First-principles data

rock salt MgO, B_Mg–Ga_Mg complex / HSE06 (remark: B_Mg–Ga_Mg(-3) has rearranged away from the named sites; the host may rearrange around B_Mg–Ga_Mg(-3); some electrons of B_Mg–Ga_Mg(-3) may be the host's own; shallow levels aren't counted) / lowest charge at which the defect is stable: -3 e
β-Ga2O3 (C2/m), Li on Ga's site next to Li on Ga's site / HSE06 (remark: Li_Ga–Li_Ga(-4) may not be converged; shallow levels aren't counted) / lowest charge at which the defect is stable: -4 e
monoclinic HfO2 (P21/c), C_O–Si_Hf complex / HSE06 (remark: shallow levels aren't counted) / lowest charge at which the defect is stable: -2 e
InGaZnO4 (P2/m), Sn_In–V_Zn complex, ordered alloy structure / HSE06 (remark: Sn_In–v_Zn can rearrange into a lower defect; shallow levels aren't counted) / lowest charge at which the defect is stable: -1 e